{"compound": "orthorhombic TiFeB6", "space_group": "Pmn2_1, #31", "method": "r²SCAN", "formation energy [eV per atom]": -0.44}
{"compound": "rock-salt MgS", "space_group": "Fm-3m, #225", "system": "excess electron self-trapped as a small polaron", "method": "r²SCAN", "remark": "no self-trapped carrier was found", "trapping energy [eV]": 0.00}